First-principles data

DFT-r2SCAN predicts that Mg2RuH6 (space group Fm-3m) (+2% [111] uniaxial strain) has an elastic strain energy of 1.188 meV per atom and a uniaxial stress (+ tensile, − compressive) of 2.592 GPa.